{"compound": "FeSc6As2", "space_group": "P-62m", "method": "r2SCAN+rVV10, from the optical spectrum", "Drude plasma energy ħω_p [eV]": 1.87}
{"compound": "Al4Co5Si", "space_group": "P4/mmm", "method": "r2SCAN, from the optical spectrum", "Drude plasma energy ħω_p [eV]": 4.21}
{"compound": "Sc3CaO5", "space_group": "Cmcm", "method": "r2SCAN, from the optical spectrum", "Drude plasma energy ħω_p [eV]": 2.36}